V7Zn in R-3m by DFT-r2SCAN -> bulk modulus 135 GPa